Calculated properties

r2SCAN+rVV10 run on Na4SnP6O18 (P1) finished: cell volume = 372.9 Å³, number of atoms in the cell = 29
SevenNet-l3i5 (machine-learned potential) run on SrZrO2S (P4mm) finished: unit-cell volume (5 atoms) = 95.47 Å³, volume per atom = 19.09 Å³